DFT results

Compound; Symmetry; Theory; Result
Mo2Rh4Pt3; C2/m; r2SCAN meta-GGA; "occupation n_4d per Mo atom 5.1; mean energy of the filled molybdenum 4d states measured from the Fermi level -3.20 eV; occupation n_4d per Rh atom 8.2; mean energy of the filled rhodium 4d states measured from the Fermi level -2.90 eV; occupation n_5d per Pt atom 8.8; mean energy of the filled platinum 5d states measured from the Fermi level -4.08 eV"
CsTl₂ScF₆; No. 14; r2SCAN meta-GGA; "occupation n_3d per Sc atom 1.0; band center ε_3d − E_VBM of occupied Sc states -3.07 eV; occupation n_2p per F atom 5.6; band center ε_2p − E_VBM of occupied F states -2.39 eV"
Pt₃Cu; No. 166; r2SCAN meta-GGA; "occupation n_5d per Pt atom 9.0; mean energy of the filled platinum 5d states measured from the Fermi level -3.37 eV; occupation n_3d per Cu atom 9.7; mean energy of the filled copper 3d states measured from the Fermi level -2.36 eV"
Cs₂CdBr₄; No. 14; r²SCAN+rVV10; "occupation n_5p per Cs atom 6.0; band center ε_5p − E_VBM of occupied Cs states -6.56 eV; occupation n_4d per Cd atom 10; band center ε_4d − E_VBM of occupied Cd states -6.98 eV; occupation n_4p per Br atom 5.7; band center ε_4p − E_VBM of occupied Br states -0.95 eV"
EuCu₂SiS₄; No. 121; r2SCAN meta-GGA; "occupation n_3p per S atom 4.7; band center ε_3p − E_VBM of occupied S states -4.98 eV"
ZnAl₄As₄Se; No. 160; r2SCAN meta-GGA; "occupation n_3d per Zn atom 10; band center ε_3d − E_VBM of occupied Zn states -6.80 eV; occupation n_3p per Al atom 1.7; occupation n_4s per As atom 1.4; band center ε_4s − E_VBM of occupied As states -10.74 eV; occupation n_4p per As atom 4.0"
Au5In2Al; Cm; r2SCAN meta-GGA; "occupation n_5d per Au atom 9.7; mean energy of the filled gold 5d states measured from the Fermi level -4.82 eV; occupation n_5s per In atom 1.3; mean energy of the filled indium 5s states measured from the Fermi level -5.57 eV; occupation n_5p per In atom 2.2; mean energy of the filled indium 5p states measured from the Fermi level -3.91 eV"
Ca₃MgO₄; No. 47; r2SCAN meta-GGA; "occupation n_2p per O atom 5.4; band center ε_2p − E_VBM of occupied O states -1.23 eV"
C₁₉H₁₄ClCuN₃O; No. 2; r²SCAN+rVV10; "occupation n_2p per C atom 2.8; band center ε_2p − E_VBM of occupied C states -5.14 eV; occupation n_2p per O atom 4.6; band center ε_2p − E_VBM of occupied O states -4.43 eV; occupation n_3p per Cl atom 5.6; band center ε_3p − E_VBM of occupied Cl states -2.29 eV"
CuPt-ordered InAs₀.₅P₀.₅; -; r²SCAN+rVV10; "occupation n_5s per In atom 1.0; band center ε_5s − E_VBM of occupied In states -6.02 eV; occupation n_5p per In atom 1.7; occupation n_4s per As atom 1.5; band center ε_4s − E_VBM of occupied As states -10.58 eV; occupation n_4p per As atom 3.8"
Mn₂AlSi; No. 47; r2SCAN meta-GGA; "occupation n_3d per Mn atom 5.9; mean energy of the filled manganese 3d states measured from the Fermi level -2.72 eV; occupation n_3p per Al atom 2.4; mean energy of the filled aluminum 3p states measured from the Fermi level -4.50 eV; occupation n_3p per Si atom 3.1; mean energy of the filled silicon 3p states measured from the Fermi level -4.66 eV"
VCoIrZn; F-43m; r2SCAN meta-GGA; "occupation n_3d per V atom 4.0; mean energy of the filled vanadium 3d states measured from the Fermi level -2.65 eV; occupation n_3d per Co atom 7.8; mean energy of the filled cobalt 3d states measured from the Fermi level -2.41 eV; occupation n_5d per Ir atom 8.2; mean energy of the filled iridium 5d states measured from the Fermi level -3.57 eV"